Simulation summary

TiV2Mo (Immm), (012) surface
functional: r²SCAN+rVV10
surface energy: 2.70 J/m2

BiVTcO₆(100) (P1, #1)
functional: DFT-r2SCAN
remark: may be polar
surface energy: 0.66 J/m2